r2SCAN+rVV10 run on FrRb2TaTe4 (I-42m) finished: VB1–VB2 splitting = 0.09 eV
r2SCAN+rVV10 run on GaGePo (R-3m) finished: calculated E_gap = 0.00 eV
MACE-MPA-0 (machine-learned potential) run on Cr4Ti4C3N (I4mm) finished: bulk modulus K = 252 GPa
r2SCAN+rVV10 run on SmTbBr3 (C2/m) finished: effective mass of holes in the b direction = 1.5 m₀, effective mass of holes at 2° to the a-axis = 2.7 m₀, m_h at 2° to the (001) plane normal = 41 m₀
r2SCAN meta-GGA run on BaMg2IrZn (P4/mmm) finished: unscreened Drude plasma energy = 4.27 eV, minimum unscreened ħω_p over polarizations = 4.21 eV, lowest plasmon energy = 9.92 eV, percentage of solar radiation absorbed by an opaque slab = 56 %, visible light transmittance of a 10 nm film = 38 %, bandwidth of hyperbolic dispersion = 0.00 eV
r2SCAN meta-GGA run on Au3SrBa (Cmcm) finished: Au–Au nearest-neighbor distance = 2.79 Å, shortest Sr–Au bond length = 3.19 Å, shortest Ba–Au bond length = 3.45 Å
r2SCAN+rVV10 run on Ge5Te6 (R-3m) finished: percentage lattice strain Δa/a at 1% volume dilatation = 0.21, percent change in lattice parameter c per 1% change in volume = 0.58
r2SCAN meta-GGA run on Pd6Si5 (P2_1/m) finished: PDOS(E_F) of palladium 4d orbitals per eV per atom of Pd = 0.12, PDOS(E_F) of silicon 3p orbitals per eV per atom of Si = 0.20
r2SCAN meta-GGA run on In2NiLa6 (P-62m) finished: saturation magnetization = 0.036 T, spin polarization at E_F = 4 %
DFT (PBEsol) run on AlNaPo2(101) surface (I4/mcm), thickness t = 10.7 Å finished: calculated smallest valence-to-conduction band gap at the same k-point = 1.383 eV
r2SCAN meta-GGA run on Ga7Cu5Ba (Imm2) finished: CIELAB lightness L* = 87, CIELAB a* (+ red, − green) = 0.00, b* (CIELAB color) = 1, chroma C* = 1
r2SCAN meta-GGA run on Ca2PtGe2Si (Fmmm) finished: intensity reflection coefficient at 450 nm = 43 %, intensity reflection coefficient at 550 nm = 43 %, intensity reflection coefficient at 633 nm = 37 %, intensity reflection coefficient at 650 nm = 36 %
r2SCAN+rVV10 shifted to the HSE06 gap run on C18H9F4NO2 (P-1) finished: calculated absorption threshold measured from the band-gap energy = 0.03 eV, direct absorption onset at α = 10 μm⁻¹ = 3.75 eV, direct optical absorption coefficient α at λ = 589 nm = 0.00 per μm, maximum theoretical PV efficiency for a 0.5-micrometer-thick absorber (direct absorption only) = 7.6 %
ensemble Monte Carlo (on r2SCAN's valleys corrected by HSE06, with an input set by hand) run on Ruddlesden-Popper Ba2SnO4 (I4/mmm), bands: hse06, direction: fastest, kelvin: 300, field: 300, length: 50, deformation: 0.5 (remark: with an input chosen by hand) finished: peak drift velocity v_p of electrons = 1.84 10⁷ cm/s, applied field needed to bring electrons to 90% of their highest drift velocity = 430 kV/cm, electron v_d (300 kV/cm) = 1.32 10⁷ cm/s, electron ⟨E⟩ at 300 kV/cm = 0.092 eV, average electron velocity over the first 50 nm at 300 kV/cm = 1.28 10⁷ cm/s, electron mobility parallel to the electric field (Monte Carlo) = 87 cm2/V·s
r2SCAN with HSE06's shift run on amorphous P15Ge8Te42Se35 (remark: a learned potential made the glass; this method failed a lab check: Tauc gap, between like materials) finished: calculated Tauc optical gap = 0.821 eV
r2SCAN+rVV10 run on InAuSb2 (P2/m) finished: second-order elastic constant C11 = 68.7 GPa, second-order elastic constant C12 = 46.7 GPa, second-order elastic constant C13 = 43.5 GPa, second-order elastic constant C22 = 103 GPa, second-order elastic constant C23 = 31.3 GPa, second-order elastic constant C33 = 44.3 GPa
r2SCAN meta-GGA run on Ca3PdGa3Si2 (P-62m) finished: V_zz(Ca) = -0.72 ×10²¹ V/m², η_Q(Ca) = 0.04, unsigned quadrupole coupling constant (QCC) of Ca = 0.709 MHz, maximum calcium nuclear quadrupole resonance (NQR) frequency = 0.152 MHz, V_zz(Pd) = 0.51 ×10²¹ V/m², η_Q(Pd) = 0.00
r2SCAN+U run on VCrO4-III finished: rms vibrational amplitude of Cr in the a direction at 298 K = 0.061 Å, rms displacement of Cr along the b axis at 298 K = 0.065 Å, rms vibrational amplitude of chromium in the c direction at 298 K = 0.060 Å, rms vibrational amplitude of V in the a direction at 298 K = 0.057 Å, rms displacement of V along the b axis at 298 K = 0.060 Å, rms vibrational amplitude of vanadium in the c direction at 298 K = 0.068 Å
r2SCAN meta-GGA run on Zn6Pd4Sr (P-6m2) finished: shortest Pd–Zn bond length = 2.55 Å, shortest Sr–Pd bond length = 3.27 Å
r2SCAN meta-GGA run on SnCoLu (Pnma) finished: V/N = 19.8 Å³/atom
r2SCAN meta-GGA run on CrVTa (Imma) finished: second-order elastic constant C44 = 111 GPa, second-order elastic constant C55 = 91.7 GPa, second-order elastic constant C66 = 95.5 GPa
r2SCAN+rVV10 run on NiTa2S6 (C2/m) finished: bulk modulus K = 48 GPa
r2SCAN meta-GGA run on IrScLa (Pnma) finished: density of states at the Fermi level with spin-orbit coupling = 0.88 per eV per atom, atomization energy per atom with SOC = 5.52 eV/atom
HSE06 hybrid DFT run on Ba6Si2O(001) surface (P2_1/c), terminated by a half-occupied layer of O, with 2 Ba beneath, from the bulk band edges finished: CBM depth below vacuum = 1.94 eV